Computed values

compound  symmetry  functional  result
Rb2LiSn4  P-1, No. 2  r2SCAN  volume of the conventional unit cell (Z = 8) 2037 Å³
Sc2InS  P63/mmc, No. 194  r2SCAN+rVV10  volume of the unit cell 165.8 Å³; number of formula units Z 2
ErScO2  R-3m  r2SCAN  volume of the unit cell (hexagonal axes, 12 atoms) 198.8 Å³
LaHf2Zn  P4/mmm, No. 123  r2SCAN  unit cell volume 90.58 Å³; number of atoms in the cell 4
Be4S3O  P-43m, No. 215  SevenNet-l3i5+D3(BJ) (machine-learned potential)  unit cell volume 94.14 Å³; number of formula units Z 1; volume per atom 11.77 Å³
LuCuO2  R-3m, No. 166  r2SCAN  unit cell volume (hexagonal axes) 173.6 Å³; number of atoms in the cell 12; volume per atom 14.47 Å³
YInF6  P-6  r2SCAN+rVV10  volume of the conventional unit cell (Z = 1) 99.20 Å³
Nb2W3Mo4  P-3m1, No. 164  HSE06  unit cell volume (9 atoms) 143.9 Å³
VCo2Si  Fm-3m, No. 225  HSE12s  cell volume V 182.1 Å³; number of formula units Z 4; volume per atom 11.38 Å³
In3BSb4  Amm2, No. 38  PBEsol  cell volume V (Z = 2) 479.7 Å³
Ta3Ti  Fm-3m, No. 225  LDA  volume of the conventional unit cell 269.3 Å³; number of atoms in the cell 16
Cu  Fm-3m, No. 225  r2SCAN  cell volume V (4 atoms) 45.76 Å³; volume per atom 11.44 Å³